SrGaPO (P6₃mc) was studied in r2SCAN meta-GGA, where its distance to the convex hull equals 0.0 meV/atom, its E_coh equals 4.53 eV atom⁻¹ and its ρ_calc equals 4.33 g cm⁻³.
Within r2SCAN meta-GGA, Ba₂Ta₂TeO₁₀ (Pbca) is found to have an electron effective mass mn* (density of states) of 1.8 m0, an effective density of states at the conduction band edge at 300 K of 6e+19 cm^-3, a CB1–CB2 separation of 0.00 eV, a hole effective mass mp* of 7.7 m0, a valence band DOS mass of 11 m0 and a valence band effective density of states Nv at 300 K of 8.6e+20 cm^-3.
Within r2SCAN+rVV10, HSeF (P1) is found to have a H 1s partial density of states at the Fermi level per eV per H atom of 0.00, a Se 4p partial density of states at the Fermi level per eV per Se atom of 0.008 and a F 2p partial density of states at the Fermi level per eV per F atom of 0.00.
Within HSE06 + spin-orbit coupling, electrons in the conduction band of YInWO₆ (P4₂nm) is found to have a largest ratio of power factor to scattering time at 300 K of 10 ×10¹⁰ W/(m K² s), a largest ratio of power factor to scattering time at 600 K of 17 ×10¹⁰ W/(m K² s) and a largest ratio of power factor to scattering time at 900 K of 19 ×10¹⁰ W/(m K² s).
Ag₃HfF₉ (Cc) was studied in r2SCAN meta-GGA, where its net magnetic moment μ equals 0.0 μ_B/atom.
Within r2SCAN meta-GGA, YMnRu (Imma) is found to have a largest local spin moment inside an integration sphere of 3.58 μ_B, a mean spin-splitting energy over the uppermost 1 eV of the occupied bands of 0.154 eV, an avg. spin splitting (CBM to CBM + 1 eV) of 0.23 eV, a maximum current spin polarization of 8 % and an energy difference E_non-AM − EAM between the most stable non-altermagnetic and altermagnetic orders of 59 meV per magnetic atom.
Within DFT (PBEsol), InAlPSb (R3m) is found to have a lowest zone-center optical phonon frequency (negative if imaginary) of 32.90 cm^-1.
Within r2SCAN meta-GGA, K₂SO₃ (P3̄m1) is found to have a dimensionless Fröhlich coupling strength for electrons of 7.97, a hole–LO-phonon Fröhlich coupling αh of 17.3 and an average longitudinal optical (LO) phonon energy of 34 meV.